First-principles data

r2SCAN+rVV10 gives Fm-3m Rb2PtCl6(111) with a P3121 BaZnO2(10-10) overlayer a W_sep of 0.468 J/m^2, a d_min (film–substrate) of 2.54 Å and a dipole-induced potential shift at the interface of -0.532 eV.

r2SCAN + spin-orbit coupling gives CsAg3Se2 (space group C2/m, No. 12) (remark: The undoped crystal's own electrons and holes change the coefficient by 10 μV/K or more up to 10¹⁸ per cm³ at 600 K and up to 10¹⁹ at 900 K, and the second set's often at heavier doping and lower temperature too. Those values, of which some even have their sign reversed, hang on the gap, and on giving electrons and holes the same relaxation time. r2SCAN usually makes a gap too narrow. HSE06 gives these bands a gap of 0.94 eV) an intrinsic thermopower along the most conductive direction at room temperature of 9 μV/K, an intrinsic thermopower along the most conductive direction at 600 K of 21 μV/K, an intrinsic thermopower along the most conductive direction at 900 K of 30 μV/K, a 300 K undoped thermopower along the axis of second-highest σ of -738 μV/K, a 600 K undoped thermopower along the axis of second-highest σ of -441 μV/K and a 900 K undoped thermopower along the axis of second-highest σ of -341 μV/K.

DFT (r2SCAN) gives Y2RuIrAl (space group Imm2, No. 44) an electronic DOS at the Fermi energy of 0.47 per eV per atom.

DFT (r2SCAN) predicts that Cr9Ru4 (space group R-3m, No. 166) has a ρλ along the worst axis of 45.3 ×10⁻¹⁶ Ω m².

DFT (r2SCAN) gives BaAgIn2Ga (space group I4mm) a dip position in the reflection spectrum of 490 nm and a reflectance R(λ_dip) of 54 %.

DFT (r2SCAN) gives ScMgIr2 (space group Fm-3m, No. 225) a reflectivity at 450 nm of 48 %, a reflectivity at 550 nm of 46 %, a reflectivity at 633 nm of 61 % and a reflectivity at 650 nm of 61 %.

optB88-vdW predicts that LaPd4Al3 (space group R-3m, No. 166) has a density of states within about 0.2 eV of the Fermi energy of 0.532 states/eV per atom.

r2SCAN+rVV10 gives K3La3CeSe8 (space group R-3m, No. 166) a calculated minimum direct band gap of 1.30 eV.

r2SCAN+rVV10 gives Ba2PCl (space group R-3m, No. 166) an electron band mass of 0.48 m_e.

r2SCAN+U predicts that K2FeGeO4 (space group I-4) has a magnetization M of 0.0 μB/atom.

PET-MAD-S 1.6 (machine-learned potential) gives the point defect Al_Si (4-fold site) in a sheet of Si2Te3 (silicon telluride) (1 in every 16 substituted) an energy of substitution of -0.4 eV.

DFT (r2SCAN) gives La4Ni3C5 (space group C2/m, No. 12) a per-atom electron population of the occupied La(5d) states of 2.0, a La 5d-band center vs. E_F (occupied states) of -2.53 eV, a per-atom electron population of the occupied La(4f) states of 0.2, a La 4f-band center vs. E_F (occupied states) of -2.16 eV, a per-atom electron population of the occupied Ni(3d) states of 8.7 and a Ni 3d-band center vs. E_F (occupied states) of -2.18 eV.